Computed values

- monoclinic Cu$_2$O$_2$Pb in #15: r2SCAN volume of the conventional unit cell 301.4 Å³, number of formula units Z 4
- orthorhombic AgCuSn$_8$ in #21: HSE06 volume of the conventional unit cell 495.8 Å³, number of atoms in the cell 20, volume per atom 24.79 Å³
- monoclinic Ca$_3$Ge$_4$Sr in #8: PET-OMAD-S (machine-learned potential) unit cell volume (16 atoms) 400.2 Å³
- monoclinic Al$_3$AsP$_2$ in #8: PBEsol+D3 unit cell volume (24 atoms) 504.4 Å³
- orthorhombic FeMnZn$_4$ in #71: r2SCAN cell volume (Z = 2) 163.4 Å³
- cubic Be$_3$HgTe$_4$ in #215: HSE06 volume of the conventional unit cell 202.5 Å³, number of atoms in the cell 8
- trigonal CdS$_2$SeSn$_2$ in #156: N12 cell volume 144.0 Å³, number of formula units Z 1, volume per atom 24.01 Å³
- rhombohedral Ca$_2$GaRh$_3$ in #166: r2SCAN volume of the conventional unit cell (hexagonal axes, 18 atoms) 318.2 Å³, volume per atom 17.68 Å³
- 3R-CuInO$_2$: PBE0 unit cell volume (hexagonal axes) 164.4 Å³, number of atoms in the cell 12
- pyrite-type P$_2$Pt: PET-OMat-S (machine-learned potential) cell volume V (Z = 4) 189.8 Å³, volume per atom 15.81 Å³
- rhombohedral Al$_3$ZnZr$_2$ in #166: SCAN+rVV10 unit cell volume (hexagonal axes) 307.2 Å³, number of formula units Z 3, volume per atom 17.07 Å³
- monoclinic InN$_3$SiZn in #9: r2SCAN cell volume V (24 atoms) 283.7 Å³
- trigonal N$_4$Nb$_2$TaZr in #156: r2SCAN unit cell volume (8 atoms) 87.62 Å³, volume per atom 10.95 Å³
- orthorhombic Ir$_4$Si$_4$Sr$_3$ in #71: r2SCAN volume of the unit cell (22 atoms) 436.3 Å³, volume per atom 19.83 Å³
- hexagonal C$_3$MoW$_2$ in #194: r2SCAN volume of the unit cell (12 atoms) 125.3 Å³
- orthorhombic Al$_5$Co$_6$Ta in #65: r2SCAN (remark: doubtful) volume of the conventional unit cell 286.3 Å³, number of atoms in the cell 24
- Fe2Pt3Ni3 in Pmmm: MACE-MPA-0 (machine-learned potential) volume of the unit cell (8 atoms) 105.5 Å³
- monoclinic BiCsGeS$_4$ in #14: revPBE volume of the conventional unit cell 955.6 Å³, number of formula units Z 4
- monoclinic Ge in #12: PBEsol conventional cell volume 382.4 Å³, number of atoms in the cell 16
- monoclinic BaF$_7$GaMn in #15: r²SCAN+U cell volume 1067 Å³, number of atoms in the cell 80
- Na2TeO4 in Pbcn: r2SCAN volume of the conventional unit cell (28 atoms) 363.4 Å³, volume per atom 12.98 Å³
- monoclinic CGe$_{11}$N$_{16}$ in #6: r²SCANh volume of the unit cell 325.4 Å³, number of formula units Z 1
- cubic AuGaTi in #216: r2SCAN unit cell volume 221.3 Å³, number of formula units Z 4, volume per atom 18.44 Å³
- V3IrBe4 in Im-3m: r2SCAN unit-cell volume 173.9 Å³, number of atoms in the cell 16